Computed values

compound & space group & case & functional & result \\
\hline
(100)-oriented PtCrTi$_2$ surface & P4/mmm & terminated by half a layer of Ti, with CrPt beneath & DFT (r2SCAN) & electron work function 3.61 eV \\
C$_{24}$H$_{22}$ClNO$_3$ & P1 & - & r2SCAN+rVV10 & d$_{NN}$(H–N) 1.02 Å; d$_{NN}$(C–H) 1.08 Å; d$_{NN}$(C–O) 1.21 Å; nearest-neighbour C–C distance 1.35 Å; d$_{NN}$(C–Cl) 1.74 Å \\